Calculated properties

Task: estimate the PET-OMAD-S (machine-learned potential) result for CuPdRhHf (Pmmm, #47).
Answer: lowest optical phonon at the zone centre (negative if imaginary) 121.0 cm⁻¹, mean linear thermal expansion coefficient at 300 K 10.70 10⁻⁶/K, mean Grüneisen parameter at 300 K 2.151, heat capacity at constant pressure at 300 K 97.48 J/(mol K) and entropy at 298.15 K 141.40 J/(mol K)

Q: What does r²SCAN give for Al4GaAs2P3 (I-4m2, #119)?
A: The lowest optical phonon at the zone centre (negative if imaginary) is 70.54 cm⁻¹, the mean linear thermal expansion coefficient at 300 K is 3.626 10⁻⁶/K, the mean Grüneisen parameter at 300 K is 0.554, the heat capacity at constant pressure at 300 K is 213.5 J/(mol K) and the entropy at 298.15 K is 244.8 J/(mol K).